At the r2SCAN+U, with HSE06's ε∞ level, La2NiTiO6 (space group P-1) shows a wavenumber of the highest vibrational mode at the Brillouin zone center with TO–LO splitting of 737 cm-1. According to r2SCAN+rVV10, Sn21.9Ge5.6In3.9Zn3.9O64.7 glass (remark: a learned potential made the glass) has a density d of 6.17 g cm⁻³. According to r2SCAN+rVV10 shifted to the HSE06 gap, C11H18N4S3 (space group P21) has a n (λ = 589 nm, E at 48° to a) of 1.75, a refractive index along the b axis at 589 nm of 1.84 and a refractive index at 589 nm at 37° to the c axis of 2.06. According to HSE, Cd3Zn3S2Te4 (space group P3m1) (applied [1-100]–[0001] shear of +2.25%) has a calculated lowest direct bandgap of 0.911 eV, an E_strained − E_unstrained of 0.724 meV atom⁻¹ and a shear stress of 0.357 GPa.